Computed values

MoBO3 (space group R-3c)
functional: r2SCAN+U
E(lowest non-altermagnetic order) − E(lowest altermagnetic order): -3.8 meV per magnetic atom

Cu2GeO4 (space group I41/a)
functional: r2SCAN+U+rVV10
E(lowest non-altermagnetic order) − E(lowest altermagnetic order): -1.0 meV per magnetic atom